First-principles data

Within r²SCAN, InAl2SnS6 (space group C2/c) is found to have a (ρλ)_max (worst transport axis) of 288 ×10⁻¹⁶ Ω m². La2Ni4Ga5 (space group Fmmm) was studied in r²SCAN, where its density of states at the Fermi level equals 0.43 per eV per atom. Within HSE06, AlSiTe3 (space group P-31m) is found to have a theoretical band gap energy E_g of the free-standing monolayer of 1.98 eV. La3PTe2 (space group C2/c) was studied in r2SCAN+rVV10, where its interband contribution to ε_2 at 0.5 eV equals 30, its interband contribution to ε_2 at 0.75 eV equals 8.0, its interband contribution to ε_2 at 1 eV equals 3.3, its interband contribution to ε_2 at 1.25 eV equals 1.9, its interband contribution to ε_2 at 1.5 eV equals 1.5 and its interband contribution to ε_2 at 2 eV equals 1.8. Within PBEsol, RbCdP (space group P63/mmc) (remark: doubtful: the gap is so narrow that the bands may be inverted) is found to have an electron effective mass m* of 0.03 m_e. Within PBEsol, Ba2Tl2O5 (space group Ima2) (ε_biax = -1.2% in the (001) plane) is found to have a lowest ω_opt(Γ) (< 0 if imaginary) of -149.5 cm^-1. Within r2SCAN+rVV10, KSrAsCl6 (space group P312) is found to have a centroid of the occupied Cl 3p PDOS (E_VBM = 0) of -1.77 eV. Within r2SCAN shifted to the HSE06 gap, CaCuF6 (space group C2/m) is found to have a static refractive index n(0) of 2.02, an optical dielectric constant of 4.06, an index of refraction at 589 nm of 2.32, a Δn(λ → ∞) of 0.289, a birefringence at 589 nm of 0.426 and an absorption threshold for vertical transitions at α = 1 μm⁻¹ of 2.00 eV. The (0001) face of CoBe3Zn2 (space group R-3m) was studied in RPBE, where its E_ads(Cl) from RPBE equals -1.64 eV, its OH adsorption energy (RPBE) equals -1.67 eV and its RPBE adsorption energy of Cl relative to that of OH equals 0.03 eV. Within r²SCAN, ScRuRhSi2 (space group I-4m2) is found to have a shear modulus of elasticity of 87.0 GPa, an E-modulus of 224 GPa, a Poisson's ratio of 0.29, a calculated density of 6.53 g cm⁻³, a K of 177 GPa and an A^U of 0.32. Sr4Tl2N (space group I41/amd) was studied in r²SCAN, where its d_NN(Sr–N) equals 2.52 angstrom and its smallest thallium–thallium separation d_min equals 3.42 angstrom. Within r2SCAN+rVV10, LiHF (space group Fmmm) is found to have a mean net atomic charge of Li from Bader analysis of 0.91 e, a mean net atomic charge of H from Bader analysis of 0.00 e and a mean net atomic charge of F from Bader analysis of -0.91 e. Sr4LaTe5 (space group I4/mmm) was studied in r2SCAN+rVV10, where its formation energy per atom equals -1.98 eV/atom. Na2SnZrTe4 (space group P2/m) was studied in LDA, where its lowest ω_opt(Γ) (< 0 if imaginary) equals 33.67 cm^-1. Within r2SCAN+rVV10, Ba2PdBi3 (space group Pmm2) is found to have a C11 of 48.8 GPa, a C12 of 17.8 GPa, a C13 of 16.7 GPa, a C22 of 87.4 GPa, a C23 of 52.2 GPa and a C33 of 69.2 GPa. The (010) face of Ru2PtGa4 (space group Amm2) was studied in r²SCAN, where its work function Φ equals 4.77 eV.